DFT results

According to r²SCAN, PdCu5 [#12] has a principal component of the electric field gradient at the palladium site of -1.33 ×10²¹ V/m², an asymmetry parameter η of the Pd EFG tensor of 0.15, a Pd quadrupolar coupling constant C_Q (absolute value) of 21.2 MHz and a highest-frequency Pd NQR line of 6.33 MHz.
At the r²SCAN level, Pd6BiSb [#51] shows a principal component of the electric field gradient at the bismuth site of -6.72 ×10²¹ V/m², an asymmetry parameter η of the Bi EFG tensor of 0.86, a Bi quadrupolar coupling constant C_Q (absolute value) of 68.6 MHz and a highest-frequency Bi NQR line of 10.7 MHz.